| Compound | Space group | Functional | Remark | Result |
|---|---|---|---|---|
| Sn2Ge5C | P3m1, #156 | DFT (PBE) | - | unit cell volume (Z = 1) 191.6 Å³; volume per atom 23.95 Å³ |
| MoScGe | Pnma, #62 | r2SCAN meta-GGA | - | unit cell volume 209.6 Å³; number of formula units Z 4 |
| HgCd4SeTe4 | I-4, #82 | PBEsol+D3 | - | unit cell volume 644.5 Å³; number of formula units Z 2; volume per atom 32.22 Å³ |
| MnP-type palladium monogermanide | Pnma, #62 | MACE-MPA-0 (machine-learned potential) | - | unit cell volume (8 atoms) 131.8 Å³ |
| CsCl-type cesium auride | - | DFT (PBE) | - | unit cell volume (Z = 1) 81.23 Å³ |
| NbLaCaBaO6 | I-4, #82 | r²SCAN+D3(BJ)-ATM | - | unit cell volume (20 atoms) 301.2 Å³ |
| CaIr2As2 | I4/mmm | DFT (PBEsol) | - | unit cell volume (Z = 2) 186.6 Å³ |
| Ni | Fm-3m | DFT (PBE) | doubtful | unit cell volume 43.28 Å³; number of atoms in the cell 4 |
| CuAl | P4/mmm | r2SCAN meta-GGA | - | unit cell volume (2 atoms) 25.89 Å³; volume per atom 12.94 Å³ |
| B2 AuCd | Pm-3m | DFT-LDA | - | unit cell volume 35.37 Å³; number of atoms in the cell 2; volume per atom 17.68 Å³ |
| La4Sr3Ge13 | Cmcm, #63 | r2SCAN meta-GGA | - | unit cell volume 2001 Å³; number of formula units Z 4 |
| Cd3Ni2InO6 | C2/m | r2SCAN meta-GGA | - | unit cell volume 283.0 Å³; number of formula units Z 2 |
| SnPbSeTe | P4/mmm, #123 | DFT-LDA | - | unit cell volume 117.4 Å³; number of atoms in the cell 4 |
| strontium digallide (SrGa2) | P6/mmm, #191 | r2SCAN meta-GGA | - | unit cell volume (Z = 1) 77.01 Å³ |
| TiRbI3 | C2/m, #12 | r²SCAN+U+rVV10 | - | unit cell volume 780.8 Å³; number of formula units Z 4 |
| NbTaN2 | P-6m2, #187 | AM05 | - | unit cell volume (4 atoms) 42.49 Å³; volume per atom 10.62 Å³ |
| NiCuBaSb2 | I-4m2, #119 | DFT (PBE) | - | unit cell volume 238.4 Å³; number of formula units Z 2 |
| BiAg2SbS4 | Imma, #74 | r2SCAN meta-GGA | - | unit cell volume (Z = 4) 698.6 Å³ |
| La3WO9B | P6_3, #173 | r2SCAN meta-GGA | - | unit cell volume (Z = 2) 380.0 Å³; volume per atom 13.57 Å³ |
| Nb2Ru2CN | Imm2 | DFT (PBEsol) | - | unit cell volume 147.2 Å³; number of formula units Z 2 |
| HgPb3Se4 | R-3m, #166 | PET-MAD-S 1.6 (machine-learned potential) | - | unit cell volume (hexagonal axes) 673.9 Å³; number of atoms in the cell 24 |
| AlBiS3 | Ama2, #40 | HSE06+D3 | - | unit cell volume (20 atoms) 486.6 Å³ |
| Cu2AgAsO4 | P1, #1 | r²SCAN+rVV10 | - | unit cell volume (80 atoms) 980.0 Å³ |
| Zr2Pr2O5S2 | I4/mmm, #139 | r2SCAN meta-GGA | - | unit cell volume (Z = 2) 385.8 Å³ |
| LiSbO2 | R-3m, #166 | SevenNet-l3i5+D3(BJ) (machine-learned potential) | - | unit cell volume (hexagonal axes) 145.7 Å³; number of formula units Z 3; volume per atom 12.14 Å³ |
| Fe5Ge2Te2 | P-3m1 | r2SCAN meta-GGA | - | unit cell volume 159.0 Å³; number of formula units Z 1 |
| MgCd3 | R-3m, #166 | MACE-MPA-0 (machine-learned potential) | - | unit cell volume (hexagonal axes) 272.9 Å³; number of formula units Z 3; volume per atom 22.74 Å³ |
| ZnCuCaGe2 | I-4m2, #119 | r²SCAN+SOC | - | unit cell volume (Z = 2) 179.8 Å³ |
| InGaO3 | R-3c, #167 | r2SCAN meta-GGA | - | unit cell volume (hexagonal axes, Z = 6) 321.7 Å³ |
| RuNb | P4/nmm, #129 | SevenNet-l3i5 (machine-learned potential) | - | unit cell volume (Z = 2) 64.97 Å³ |
| wurtzite zinc sulphide | - | revPBE+D3 | - | unit cell volume 78.63 Å³; number of atoms in the cell 4 |
| Sr4Cl5F3 | P-43m, #215 | r2SCAN meta-GGA | - | unit cell volume 292.6 Å³; number of formula units Z 1 |